DFT results

crystal  space group  system  functional  result
monoclinic ZnBe₂Si₃N₆  Cm  -  r²SCAN  compression modulus 226 GPa
orthorhombic calcium metatantalate  Pnma  Caᵢ migration, ion charge: 2, path: the easiest  HSE06 on a learned potential's paths  Em 3.86 eV
tetragonal Sc-In-Sn compound Sc₂InSn  P4/mmm  -  r²SCAN  L* (CIELAB colour) 75; a* coordinate in CIELAB color space -1; b* coordinate in CIELAB colour space -3; C* 3
monoclinic NaPuBr₄ (sodium plutonium bromide)  C2/m  -  r²SCAN+rVV10  Bader volume averaged over Na sites 9.7 Å^3; Bader volume averaged over Pu sites 21.4 Å^3; Bader volume averaged over Br sites 40.8 Å^3